Computed values

## rhombohedral GaAlP2 [R3m], +0.75% (0001) biaxial strain
N12 results
lowest optical phonon at the zone centre (negative if imaginary): 98.16 cm⁻¹

## tetragonal LiLa2AuO2Se2 [P-4m2], +1.6% (001) biaxial strain
r²SCAN results
lowest optical phonon at the zone centre (negative if imaginary): 16.27 cm⁻¹
mean electronic relative permittivity: 6.866
long-wavelength refractive index (mean over directions): 2.620